DFT results

r2SCAN+rVV10 shifted to the HSE06 gap gives C15H13AgN8O3 [P-1] a refractive index extrapolated to infinite wavelength of 1.76, an electronic dielectric constant of 3.11, an optical constant n at 589 nm of 1.81, a zero-frequency electronic birefringence Δn(0) of 0.178, a double refraction for 589 nm light of 0.197 and an Abbe number (νd) of 25.
r2SCAN shifted to the HSE06 gap gives CsNaMoO4·2H2O [P212121] a refractive index extrapolated to infinite wavelength of 1.66, an electronic dielectric constant of 2.76, an optical constant n at 589 nm of 1.69, a zero-frequency electronic birefringence Δn(0) of 0.021, a double refraction for 589 nm light of 0.022 and an Abbe number (νd) of 38.
r2SCAN+rVV10 shifted to the HSE06 gap predicts that C9H22ClNO6 [P-1] has a refractive index extrapolated to infinite wavelength of 1.60, an electronic dielectric constant of 2.54, an optical constant n at 589 nm of 1.61, a zero-frequency electronic birefringence Δn(0) of 0.028, a double refraction for 589 nm light of 0.028 and an Abbe number (νd) of 74.
r2SCAN+U shifted to the HSE06 gap predicts that perovskite GdCoO3 has a refractive index extrapolated to infinite wavelength of 2.37, an electronic dielectric constant of 5.62, an optical constant n at 589 nm of 2.49, a zero-frequency electronic birefringence Δn(0) of 0.025, a double refraction for 589 nm light of 0.034 and an Abbe number (νd) of 14.